First-principles data

Crystal & Symmetry & Theory & S$_{a}$ (undoped, 900 K) [μV/K] & Seebeck coefficient S$_{c}$ of the undoped material at 900 K [μV/K] \\
\hline
Ag$_{2}$MgGeSe$_{4}$ & #82 & HSE06 + spin-orbit coupling & -672 & -654 \\